Al2SbBi (P-4m2) was studied in GGA-PBEsol, where its conventional cell volume equals 122.4 Å³, its number of atoms in the cell equals 4 and its volume per atom equals 30.60 Å³.

Within PET-MAD-S 1.6 (machine-learned potential), Al2Sc2YN5 (R-3m) is found to have a conventional cell volume (hexagonal axes, 30 atoms) of 321.0 Å³.

CuLiNaPS4 (I-4) was studied in GGA-PBEsol, where its conventional cell volume (Z = 2) equals 306.7 Å³.

Within r2SCAN+rVV10, Ti3TaSe8 (R-3m) is found to have a conventional cell volume (hexagonal axes, Z = 3) of 816.1 Å³ and a volume per atom of 22.67 Å³.

Ag4AuSc5 (P4/mmm) was studied in GGA-PBEsol, where its conventional cell volume (Z = 1) equals 192.8 Å³.

MnGeSi2N5 (P21/c) was studied in r2SCAN meta-GGA, where its conventional cell volume (Z = 4) equals 404.3 Å³.

Within EAM (force field), D019 MoCo3 (P63/mmc) is found to have a conventional cell volume of 97.70 Å³ and a number of atoms in the cell of 8.

Within MACE-MPA-0 (machine-learned potential), Pd3MgCu2 (P-3m1) is found to have a conventional cell volume of 88.63 Å³, a number of atoms in the cell of 6 and a volume per atom of 14.77 Å³.